DFT results

Within SOGGA11, VNi in P4/mmm, tetragonal is found to have a unit cell volume of 25.41 Å³ and a number of atoms in the cell of 2.
Within r²SCAN, Co3CuAl4 in P4/mmm, tetragonal is found to have a unit cell volume (8 atoms) of 94.16 Å³.
MgRuCuSi in F-43m, cubic was studied in PBEsol, where its unit-cell volume (16 atoms) equals 207.9 Å³.
Ti3VC2 in Imma was studied in r²SCAN, where its cell volume (24 atoms) equals 301.7 Å³.
Within r²SCAN, TiVPt2 in I4/mmm, tetragonal is found to have a volume of the conventional unit cell of 119.0 Å³ and a number of atoms in the cell of 8.
Within r²SCAN, In3PAs2 in P-3m1, trigonal is found to have a cell volume of 133.3 Å³ and a number of formula units Z of 1.
Within HSEsol+SOC, CaGa2Si2 in P-3m1, trigonal is found to have a volume of the conventional unit cell of 102.6 Å³ and a number of atoms in the cell of 5.
Within r²SCAN, ZnIBr in C2/m, monoclinic is found to have a cell volume V of 452.8 Å³, a number of formula units Z of 4 and a volume per atom of 37.73 Å³.
Within PBEsol, Ti2CoPd in P4/mmm, tetragonal is found to have a unit cell volume (4 atoms) of 55.18 Å³.
Within r²SCAN, NiV3S6 in C2/c, monoclinic is found to have a cell volume V of 667.2 Å³, a number of formula units Z of 4 and a volume per atom of 16.68 Å³.
Within LDA, KLaZr2O6 in P4/mmm, tetragonal is found to have a cell volume V of 134.3 Å³ and a number of atoms in the cell of 10.
Within HSEsol, CuAg4Sn in C2/m, monoclinic is found to have a conventional cell volume of 202.6 Å³, a number of atoms in the cell of 12 and a volume per atom of 16.88 Å³.
Within PBEsol, MoW2FeS4 in P-1, triclinic is found to have a volume of the conventional unit cell of 256.3 Å³, a number of formula units Z of 2 and a volume per atom of 16.02 Å³.
Zr5SiN8 in I-4, tetragonal was studied in PET-OMat-S (machine-learned potential), where its unit cell volume (Z = 2) equals 382.5 Å³ and its volume per atom equals 13.66 Å³.
Within MACE-MPA-0+D3(BJ) (machine-learned potential), GeSi2O6 in C2, monoclinic is found to have a conventional cell volume (Z = 2) of 233.7 Å³.
Ce3Ga4Cl in I4/mcm, tetragonal was studied in r²SCAN, where its cell volume V (Z = 4) equals 737.0 Å³ and its volume per atom equals 23.03 Å³.
Within PBEsol, Si2O3 in P21/c, monoclinic is found to have a cell volume of 229.6 Å³ and a number of formula units Z of 4.
Within r2SCANh, Si9O4N6 in P21, monoclinic is found to have a volume of the unit cell (38 atoms) of 506.2 Å³ and a volume per atom of 13.32 Å³.
Within r²SCAN, Li2LaPd2 in Fmmm, orthorhombic is found to have a conventional cell volume of 392.3 Å³ and a number of formula units Z of 4.
Li2Al2Si in Fdd2 was studied in r²SCAN, where its cell volume (Z = 8) equals 698.0 Å³ and its volume per atom equals 17.45 Å³.
Within r2SCAN+rVV10, Na2ZnIn2S5 in P-1, triclinic is found to have a unit cell volume (20 atoms) of 399.6 Å³ and a volume per atom of 19.98 Å³.
Within PBEsol, dyscrasite (Ag3Sb) in Pmm2, orthorhombic is found to have a volume of the conventional unit cell (4 atoms) of 75.31 Å³ and a volume per atom of 18.83 Å³.
Within vdW-DF-cx, LuBi2O4Br in P4/mmm, tetragonal is found to have a conventional cell volume of 134.3 Å³ and a number of formula units Z of 1.
Within r2SCAN+D3(BJ), HfTiSnS6 in Cm, monoclinic is found to have a unit cell volume of 391.6 Å³, a number of atoms in the cell of 18 and a volume per atom of 21.76 Å³.
Within PBEsol, GeZrO4 in P-4m2, tetragonal is found to have a cell volume V of 63.31 Å³ and a number of formula units Z of 1.
Within PBE, K3NaAg8 in P3m1 is found to have a conventional cell volume (12 atoms) of 290.4 Å³.
NiCrP2S6 in P21, monoclinic was studied in r2SCAN+rVV10, where its cell volume V (20 atoms) equals 379.8 Å³.
WAl in P4/mmm, tetragonal was studied in LDA, where its volume of the conventional unit cell equals 29.62 Å³, its number of atoms in the cell equals 2 and its volume per atom equals 14.81 Å³.
Mn3Fe5 in Im-3m, cubic was studied in PBE, where its volume of the conventional unit cell equals 178.2 Å³ and its number of atoms in the cell equals 16.
Within PET-MAD-S 1.6 (machine-learned potential), wurtzite SiGe is found to have a volume of the conventional unit cell of 85.63 Å³, a number of formula units Z of 2 and a volume per atom of 21.41 Å³.
FeIr4 in R-3m, rhombohedral was studied in r2SCAN+rVV10, where its cell volume (hexagonal axes) equals 206.1 Å³ and its number of formula units Z equals 3.
InBAsP in R3m was studied in r²SCAN, where its unit cell volume (hexagonal axes) equals 233.2 Å³ and its number of atoms in the cell equals 12.